BaLa2Te5O14 (C2/c, No. 15) | r²SCAN | average ħω_LO: 38 meV
Cu2FeO5B ludwigite | r²SCAN+U | ΔE_f: -1.57 eV per atom
Zn2Sr2O2SeS (P3m1, No. 156), Li on the Zn site (Li_Zn), on the 1c lattice site with fractional coordinates 2/3, 1/3, 0.26 | r²SCAN with HSE06 band edges (remark: further charges may be stable) | emission linewidth at 300 K for electron capture by the 0 charge state: 0.48 eV
Zr2Pd3Cu (P4mm) | r²SCAN | intrinsic resistivity at 300 K: 11.0 μΩ cm
Mo-Co-Ni compound Mo3Co3Ni2 (Pmm2, No. 25) | r²SCAN (remark: doubtful) | Hill shear modulus: 88.05 GPa | Young's modulus (Voigt–Reuss–Hill average): 234.7 GPa | isotropic Poisson ratio (VRH): 0.333 | longitudinal wave speed c_L in a polycrystal: 6.057 km/s | transverse sound velocity v_t of the polycrystalline aggregate: 3.034 km/s | Debye temperature (elastic): 435.1 K
Gd2S3 (gadolinium sulfide) (Pnma, No. 62), (001) surface plane, 15.1 Å slab | r²SCAN | surface electron affinity χ: 3.45 eV
Tm5Ir3 (P63/mcm) | r²SCAN | bulk modulus B: 100 GPa
KNa2O2H (I4mm, No. 107), Ba on the K site (Ba_K) | HSE06 | (0/+) level relative to the valence band maximum: 3.80 eV | (0/+) level's depth below the conduction band minimum: 0.04 eV